We ran r²SCAN on Sn substituting for Si in HfSiO4 (space group I41/amd) (1 in 8) and found that its calculated widest gap near the Fermi level is 5.000 eV and its calculated gap between filled and empty levels is 5.000 eV. In experiments on undoped HfSiO4 (amorphous), the band gap is 6.0 eV.
We ran r2SCAN+U+rVV10 shifted to the HSE06 gap on In₂MnZnBr₆ (space group P1) and found that its refractive index at 589 nm (at 57° from b) is 2.07, its refractive index at 589 nm (at 56° from a) is 2.08 and its refractive index at 589 nm (at 34° from a) is 2.10.
We ran r²SCAN on PdPtCuAl (space group Pmmm) and found that its unscreened plasma energy of free electrons is 4.71 eV, its least unscreened plasma energy over polarisations is 3.97 eV, its lowest plasmon is 18.00 eV, its plasmonic quality −ε1/ε2 at 633 nm is 0.25, its sunlight absorbed by an opaque piece is 37 % and its daylight through a 10 nm film is 22 %.
We ran r²SCAN on carbon substituted for arsenic at the interface of Al₀.₂₅Ga₀.₇₅As grown on GaAs(001) (incorporated dose: 0.78x10^14 at/cm2) and found that its segregation energy (from the interior of GaAs) is -0.12 eV and its segregation energy (from the interior of Al0.25Ga0.75As) is -0.04 eV.
We ran HSE on MnCaF₅ (space group P2₁/c) and found that its calculated least direct gap is 3.96 eV.
We ran r2SCAN+rVV10 on the RuB₂(001)/NbAs(001) interface and found that its shortest distance across is 2.29 Å.
When K2ZrH6 (space group Ama2) is calculated with r²SCAN, the bulk over shear modulus is 1.66, the longitudinal sound speed is 5.08 km/s, the transverse sound speed is 2.94 km/s, the mean sound speed is 3.26 km/s, the Debye temperature is 411 K and the minimum lattice thermal conductivity is 1.1 W/(m K).
When PdPt₂Si₂ (space group P4/mbm) is calculated with PET-OMat-S (machine-learned potential), the formation energy is -0.50 eV per atom.
We ran r²SCAN on Ga₃Au₄Sb₃ (space group P3m1) and found that its width of hyperbolic range is 0.00 eV and its mean interband ε2 from 800 to 2500 nm is 67.
When CuPt₃Mn₂ (space group Pmmm) is calculated with r²SCAN, the log moment slope with log volume is 0.46 and the hydrostatic bulk modulus is 189 GPa.
When CuNi₂Nb (space group P4/mmm) (keeping the NbIr₂Cu lattice) is calculated with GGA-PBEsol, the net magnetic moment is 0.42 μB per atom.
We ran r2SCAN+U+rVV10 on LiMnBr4 (space group P-1) and found that its electron mass (at 9° from [110]) is 1.1 m_e, its electron mass (at 19° from [10−1]) is 2.6 m_e and its electron mass (at 27° from [101]) is 15 m_e.
We ran r²SCAN on Sc2InN (space group Cmcm) and found that its colour CIELAB (L*) is 72, its colour CIELAB (a*) is 2, its colour CIELAB (b*) is 0.00 and its colour CIELAB (C*) is 2.
When P on C's site next to Si on C's site in C (space group Fd-3m) is calculated with HSE (remark: the host may rearrange around P_C–Si_C(-3)), the binding energy (positive if they attract) (Fermi level at the conduction band's bottom) is -0.61 eV.
We ran HSE on Na2NiGaO4 (space group P2/m) and found that its calculated band gap is 1.92 eV.
When Co₃PaB₄O₁₂ (space group C2) is calculated with r2SCAN+U, the electron density of states mass is 21 m_e, the effective density of conduction states at 300 K is 2.3e+21 per cm³, the distance to the next conduction band of its spin is 0.15 eV, the hole mass is 7.3 m_e, the hole density of states mass is 7.3 m_e and the effective density of valence states at 300 K is 5e+20 per cm³.
We ran r2SCAN+rVV10 on Fm-3m Pd(100) on I41/a SrZnF4(001) and found that its shortest distance across is 2.33 Å and its interface dipole is 0.596 eV.
We ran r2SCAN+rVV10 on NpAuSrTe₃ (space group Cmcm) and found that its electron density of states mass is 1.3 m_e, its effective density of conduction states at 300 K is 3.5e+19 per cm³, its distance to the next conduction band of its spin is 0.00 eV, its hole mass is 0.78 m_e, its hole density of states mass is 0.78 m_e and its effective density of valence states at 300 K is 1.7e+19 per cm³.
When Ir₆RhTi₅ (space group Immm) is calculated with r²SCAN, the colour CIELAB (L*) is 80, the colour CIELAB (a*) is 1, the colour CIELAB (b*) is -1 and the colour CIELAB (C*) is 2.
We ran r²SCAN on amorphous (In₂O₃)₀.₃₁₂(Ga₂O₃)₀.₂₅(ZnO)₀.₄₃₈ (remark: a learned potential made the glass) and found that its static dielectric constant is 14.091.
We ran r2SCAN+rVV10 with HSE06 band edges on ZnTe(110) deposited on AgAlTe₂(110) (remark: not checked against measurements) and found that its valence offset (film less substrate) is 0.04 eV and its conduction offset (film less substrate) is 0.11 eV.
When Sr₂ZnN₂(001) deposited on BaO₂(001) is calculated with r2SCAN+rVV10 with HSE06 band edges, the valence offset (film less substrate) is 2.45 eV and the conduction offset (film less substrate) is 0.22 eV.
We ran r2SCAN with spin–orbit coupling on TlSbAs₂O₈ (space group P3̄) and found that its valence spin splitting is 0.00 meV, its valence spin splitting coefficient α is 0.00 eV Å, its conduction spin splitting is 0.00 meV and its conduction spin splitting coefficient α is 0.00 eV Å.
When C₉H₁₁ClN₆O₂ (space group P2₁) is calculated with r2SCAN+rVV10, the energy above hull is 302 meV/atom, the cohesive energy is 4.66 eV/atom and the density is 1.61 g/cm³.
When K2NiCrSe4 (space group Fddd) is calculated with r2SCAN with spin–orbit coupling, the orbital moments (spins along b, Ni) is 0.079 μB and the orbital moments (spins along c, Ni) is 0.078 μB.
When MgAl2Se4 (space group I-4) is calculated with r2SCAN+rVV10, the bulk modulus is 40 GPa.
We ran r²SCAN on TbPt2Sn (space group P63/mmc) (remark: 4f moments left out) and found that its net magnetic moment is 0.00 μB per atom.
We ran r2SCAN+rVV10 on TiAl(101)/TiSi-terminated Mn5Si3-type Ti₅Si₃(0001) and found that its work of separation is 3.46 J/m², its work of adhesion (at most twice the metal's surface energy) is 3.46 J/m², its contact angle is 46 degrees and its spacing is 2.08 Å.
When TiB₄O₈ (space group Pnma) is calculated with HSE, the net magnetic moment is 0.00 μB per atom.
We ran r²SCAN on WTa₄Ti₂ (space group P1̄) and found that its absorption of a small sphere in water (400 to 700 nm) is 16 μm²/μm³ and its absorption of a small sphere in water (700 to 1350 nm) is 4.4 μm²/μm³.
We ran HSE on MnSrSbF(101) (space group P4/nmm) (Sb termination above MnF, from the bulk band edges) and found that its surface ionization energy is 4.94 eV.
When Pt₂Mg₂Ba(103) (space group I4/mmm) (Mg termination above Pt) is calculated with r²SCAN, the work function is 3.11 eV.